Computed values

According to DFT-PBEsol, KLiSe (P-6m2) has a unit-cell volume (Z = 1) of 75.63 Å³. At the DFT-r2SCAN level, YbRe2 (P63/mmc) shows a unit-cell volume of 216.4 Å³, a number of atoms in the cell of 12 and a volume per atom of 18.03 Å³. At the RPBE level, Ga3As2Sb (P3m1) shows a unit-cell volume of 163.9 Å³, a number of formula units Z of 1 and a volume per atom of 27.32 Å³. At the rev-vdW-DF2 level, La2NBi (P4/nmm) shows a unit-cell volume of 224.7 Å³ and a number of formula units Z of 2.